First-principles data

CoPt3Sn4 (space group Cmce) was studied in r²SCAN, where its volume of the conventional unit cell equals 624.6 Å³ and its number of atoms in the cell equals 32.
rhombohedral ordered Ge0.75Si0.25 (space group R-3m, #166) was studied in GFN1-xTB (tight binding), where its unit-cell volume (hexagonal axes, 24 atoms) equals 568.0 Å³.
Hf2Ti2NbN5 (space group R-3m) was studied in r²SCAN, where its cell volume (hexagonal axes, 30 atoms) equals 319.2 Å³.
tetragonal Zr4Ti4Ag3Hg (space group I4mm, #107) was studied in HSE, where its volume of the unit cell equals 465.5 Å³ and its number of formula units Z equals 2.
NbRuN (space group P4/nmm) was studied in GAM, where its conventional cell volume (6 atoms) equals 72.88 Å³.
Within GGA-PBEsol, Cr6CN3 (space group R3) is found to have a unit cell volume (hexagonal axes, 30 atoms) of 267.0 Å³ and a volume per atom of 8.900 Å³.
Within r²SCAN, Hf2TiMoN4 (space group P4mm) is found to have a cell volume (Z = 1) of 86.47 Å³.
Within LAK, WC-type NbN (space group P-6m2, #187) is found to have a unit-cell volume (Z = 1) of 22.31 Å³ and a volume per atom of 11.16 Å³.
Within GGA-PBEsol, monoclinic Hf2ZrTi3N6 (space group Cm, #8) is found to have a cell volume of 252.8 Å³, a number of formula units Z of 2 and a volume per atom of 10.53 Å³.
tetragonal MgZr2In (space group P4/mmm, #123) was studied in HISS, where its unit cell volume equals 87.15 Å³ and its number of formula units Z equals 1.
monoclinic Ba2MgCaSe4 (space group P2/m, #10) was studied in r²SCAN, where its volume of the unit cell (8 atoms) equals 236.8 Å³.
CuAu5Se3 (space group P1) was studied in r²SCAN+rVV10, where its volume of the conventional unit cell equals 1500 Å³, its number of formula units Z equals 8 and its volume per atom equals 20.84 Å³.
trigonal LiSi2 (space group P-3m1, #164) was studied in WC, where its cell volume V equals 54.85 Å³ and its number of formula units Z equals 1.
tetragonal Sc3GaN4 (space group I4/mmm, #139) was studied in PET-OMat-S (machine-learned potential), where its unit-cell volume equals 179.2 Å³ and its number of formula units Z equals 2.
Within PET-OMat-S (machine-learned potential), tetragonal In2Au4AsBi (space group I4/mmm, #139) (remark: doubtful: it relaxed to a cell whose proportions differ from the given one's by over 8%) is found to have a unit-cell volume (Z = 2) of 377.0 Å³.
ilmenite-type LiNbO3 (space group R-3) was studied in GGA-PBE, where its volume of the unit cell (hexagonal axes) equals 343.9 Å³ and its number of formula units Z equals 6.